Simulation summary

| crystal | symmetry | method | remark | result |
|---|---|---|---|---|
| monoclinic Ba2CuTeO6 | C2/m | r²SCAN+rVV10 | in its own antiferromagnetic order | net magnetic moment 0.00 μB/formula unit |
| hexagonal Li3Eu3SbAs2 | P-62m | PBE | - | net moment per formula unit 21.00 μB |
| orthorhombic La2MnNi9 | Cmmm | r²SCAN | - | net magnetic moment per f.u. 6.52 μB |
| orthorhombic SrCr2O4 | Pmmn | r²SCAN+rVV10 | - | total magnetic moment 0.00 μB/formula unit |
| LiVS2 | R3m | r²SCAN | - | total magnetic moment 0.00 μB per formula unit |
| rhombohedral MgSnO3 | R3c | r²SCANh | - | magnetic moment 0.00 μB per formula unit |
| Sc5Ga3 | C2/m | r²SCAN | the magnetic order is undecided | magnetic moment 0.29 μB per formula unit |
| tetragonal Li4Zn2(CN2)2C | I-4m2 | r²SCAN | - | total spin moment per formula unit 0.00 μB |
| triclinic MgTa4VO12 | P1 | r²SCAN+U | - | total magnetic moment 0.00 μB per formula unit |
| orthorhombic SrBaMn2O5 | Pmmm | PBEsol | another spin order may be lower | total magnetic moment per formula unit 7.04 μB |
| orthorhombic BaY2MgO5 | Pnma | HSE06 | - | total spin moment 0.00 μB per formula unit |
| tetragonal Fe3Co4Ni8Ga | I4/mmm | r²SCAN | - | net magnetic moment per f.u. 20.17 μB |